First-principles data

With Boltzmann equation in the hybrid HSE06, we obtain for YInO3 (P63cm) a relative weight of the Wigner coherence term in κ$_{lat}$ at 300 K (BTE with the HSE06 hybrid functional) of 5.05 %, a HSE06 Boltzmann-transport lattice thermal conductivity anisotropy (highest/lowest direction) at 300 K of 1.09, a lowest principal lattice thermal conductivity (LTC) at 300 K from an HSE06 phonon BTE calculation of 11.21 W m⁻¹ K⁻¹, a HSE06 average phonon linewidth-to-frequency ratio at 300 K of 2.0 % and an average lattice thermal conductivity at 300 K from the Boltzmann transport equation (HSE06) of 11.53 W m⁻¹ K⁻¹. With Boltzmann equation in the hybrid HSE06, we obtain for YMoO$_3$ (Pnma) a relative weight of the Wigner coherence term in κ$_{lat}$ at 300 K (BTE with the HSE06 hybrid functional) of 22.51 % and an avg. phonon linewidth/frequency (300 K, BTE, HSE06) of 4.35 %.